Calculated properties

La₄ZrN₅ (I4, tetragonal)
functional: Meep, on r²SCAN
wire-grid extinction ratio at 248 nm: 35.7 dB
wire-grid transmittance at 248 nm: 43 %